Formula, Space group, Functional, Electronic density of states at the Fermi level N(EF) [per eV per atom]
Co5NiGa6, Cmmm, r2SCAN, 0.24